Calculations on zinc vanadium sulfide (ZnVS3) (space group #20) with r2SCAN+rVV10 yield a formation energy of -0.65 eV per atom.